When CaTaNb2O8 (space group Cmmm) is calculated with r²SCAN, the absolute value of the spin moment μS at the Nb site (SOC included) is 0.23 μ_B and the net spin moment with SOC is 1.00 μB per formula unit.

When Sr2HgNpS5 (space group #36) is calculated with r2SCAN+rVV10, the absolute value of the spin moment μS at the Np site (SOC included) is 2.76 μ_B and the net spin moment with SOC is 2.87 μB per formula unit.

We ran r²SCAN on RaCaGdBiO6 (space group C2/c) and found that its absolute value of the spin moment μS at the Gd site (SOC included) is 6.79 μ_B.

When HgMn4Cl8 (space group C2/m) is calculated with r2SCAN+U, the absolute value of the spin moment μS at the Mn site (SOC included) is 4.50 μ_B.

We ran r²SCAN on V2Ni5Ir (space group #55) and found that its absolute value of the spin moment μS at the V site (SOC included) is 0.75 μ_B.

When Ba2ZnAmO6 (space group #225) is calculated with r²SCAN, the absolute value of the spin moment μS at the Am site (SOC included) is 3.03 μ_B.

We ran r2SCAN+U on Eu4NiRe2O12 (space group #160) and found that its absolute value of the spin moment μS at the Eu site (SOC included) is 6.55 μ_B, its absolute value of the spin moment μS at the Ni site (SOC included) is 1.65 μ_B and its net spin moment with SOC is 29.81 μB per formula unit.

We ran r²SCAN on Ta2Cr4Ge3C3 (space group C2/c) and found that its absolute value of the spin moment μS at the Cr site (SOC included) is 1.69 μ_B.